First-principles data

Compound & Space group & Case & Method & Remark & Result \\
\hline
zinc magnesium tin oxide glass (Zn₀.₆₄Mg₀.₃Sn₀.₀₆O₁.₀₆) & - & - & r2SCAN+rVV10 & a learned potential made the glass & mass density (ρ) 4.926 g cm⁻³; E-modulus 103.997 GPa; average cation CN 4.306; average bond length d_avg 1.995 Å; formation energy E_f -1.934 eV atom⁻¹ \\
α-SnO & P4/nmm & (Ga_Sn + Ga_Sn) complex & r2SCAN & - & metastable double donor level (+/2+) above Ev 0.31 eV; metastable double acceptor level (2-/-) above Ev 0.30 eV \\
SiSe₂ & P4₂/nmc & - & a thermal average over PBEsol's bands (fitted to HSE06's, with spin-orbit coupling) & - & hole conductivity effective mass (HSE06 bands) 0.814 m_0 \\
Ti2AlO & P63/mmc & - & MACE-MPA-0 (machine-learned potential) & - & Hill-averaged shear modulus GH 85.43 GPa; VRH Young's modulus 219.0 GPa; single-crystal elastic constant C11 244.6 GPa; single-crystal elastic constant C12 103.4 GPa; single-crystal elastic constant C13 129.9 GPa; single-crystal elastic constant C33 307.9 GPa \\
La₂Hf₂O₅Te₂ & I4/mmm & - & r2SCAN+rVV10 & - & calculated minimum direct band gap 1.62 eV; calculated band gap with SOC 1.35 eV \\
Fe₂As₂O₇ & P2₁/c & - & MACE-MPA-0 (machine-learned potential) & doubtful: it relaxed to a cell whose proportions differ from the given one's by over 8% & volume 13.0 A^3/atom \\
TlUCl₄ & C2/c & - & r2SCAN+U & - & onset of opposite-spin states below the top of the valence band 1.97 eV; opposite-spin conduction band edge above the CBM 1.12 eV \\
TaS₂/1L α-In₂Se₃ (tetrahedral In down) contact & - & - & r2SCAN+rVV10 with HSE06 band edges & this method failed a lab check: a barrier's change between two contacts, against spectra & n-SBH 1.335 eV; p-SBH 0.202 eV \\
Ba₄YbMn₃O₁₂ & R3̄m & - & r2SCAN+U & - & density of states at the Fermi level 0.16 per eV per atom \\
fcc Au(111) on top of cubic GaP(111)B & - & - & r2SCAN+rVV10 & this method failed a lab check: work of separation & work of separation per unit area 1.69 J m⁻² \\
Zr₂FeN & P6₃/mmc & double counting: fixed, bands: r2scan, kelvin: 600 & r2SCAN+DMFT at 600 K with a fixed double counting & - & magnetic-ion character at the poorer band edge in DMFT, set to 0 if gapless or if a wide band determines the gap 0.00 % \\
PuC₁₀O₂N₂H₁₀Cl₄ & P1̄ & - & r2SCAN+rVV10 & - & C11 25.2 GPa; C12 18.0 GPa; C13 16.6 GPa; C22 35.0 GPa; C23 21.5 GPa; C33 22.9 GPa \\